Calculated properties

rev-vdW-DF2 predicts that TlSe-type GaInSe2 has a magnetic moment of 0.00 μB/formula unit.